Calculated properties

At the r²SCAN+D4 level, rhombohedral P4O9 (R-3) shows a volume of the conventional unit cell (hexagonal axes) of 1027 Å³ and a number of atoms in the cell of 78.
At the DFT-HSE06 level, ZnInAlSeTe3 (P1) shows a volume of the conventional unit cell of 216.7 Å³, a number of formula units Z of 1 and a volume per atom of 30.95 Å³.
At the DFT-PBEsol level, orthorhombic Mn2CoPd3 (Cmmm) shows a volume of the conventional unit cell of 163.4 Å³ and a number of formula units Z of 2.
According to revPBE+D3(BJ), rutile MgF2 (P42/mnm) has a volume of the conventional unit cell of 69.22 Å³ and a number of atoms in the cell of 6.
At the r²SCAN+rVV10 level, monoclinic AgRhTe4 (P21/c) shows a volume of the conventional unit cell of 301.3 Å³, a number of formula units Z of 2 and a volume per atom of 25.11 Å³.
According to DFT-r2SCAN, tetragonal CuZn3S4 (I-42m) has a volume of the conventional unit cell (16 atoms) of 303.7 Å³ and a volume per atom of 18.98 Å³.
At the PBEsol+U level, rhombohedral NaScO2 (R-3m) shows a volume of the conventional unit cell (hexagonal axes) of 167.8 Å³, a number of formula units Z of 3 and a volume per atom of 13.98 Å³.
According to DFT-r2SCAN, Y3Zn4Ga2 (C2/m) has a volume of the conventional unit cell of 361.1 Å³ and a number of formula units Z of 2.
According to vdW-DF2, orthorhombic NaIO2H2 (Cmcm) has a volume of the conventional unit cell (Z = 4) of 358.6 Å³ and a volume per atom of 14.94 Å³.
At the DFT-r2SCAN level, tetragonal VPd2Pt (I4/mmm) shows a volume of the conventional unit cell (8 atoms) of 116.6 Å³.
According to MACE-MPA-0+D3(BJ) (machine-learned potential), tetragonal Nb4Ir4Ga2BiSb (I-4) has a volume of the conventional unit cell (24 atoms) of 462.8 Å³.
According to DFT (LDA), orthorhombic SnO (Pmn21) has a volume of the conventional unit cell (Z = 2) of 69.28 Å³.